orthorhombic ZrOsSi (Pnma); r2SCAN; unit cell volume 194.3 Å³; number of formula units Z 4
K2SiO3 (Cmcm); r2SCAN+rVV10; unit cell volume (24 atoms) 389.5 Å³
trigonal NbMoCN (P3m1); PBE; unit cell volume 43.13 Å³; number of formula units Z 1
rhombohedral Sb4S3SeTe2 (R3m); rVV10; unit cell volume (hexagonal axes) 852.0 Å³; number of formula units Z 3